[r2SCAN] orthorhombic Ce2CmN3 [Immm]: distance to the convex hull = 4 meV/atom, cohesive energy = 6.00 eV/atom, N(EF) = 0.62 per eV per atom, γ_bare = 1.74 ×10⁻⁴ k_B/K per atom, density = 9.70 g/cc, total magnetization = 0.00 μB per formula unit
[r2SCAN] tetragonal Ag6Cu [I4/mmm]: distance to the convex hull = 35 meV/atom, cohesive energy = 2.98 eV/atom, N(EF) = 0.27 per eV per atom, γ_bare = 4.41 mJ/(mol K²), density = 10.25 g/cc
[r2SCAN] monoclinic AuCaSi2 [P21/m]: distance to the convex hull = 62 meV/atom, cohesive energy = 4.21 eV/atom, N(EF) = 0.21 per eV per atom, γ_bare = 2.00 mJ/(mol K²), density = 6.22 g/cc, formation energy with SOC = -0.512 eV/atom
[PBEsol+DMFT] FeCu2Zn4 [I4/mmm]: Sommerfeld coefficient γ = 40.068 mJ/(mol K²)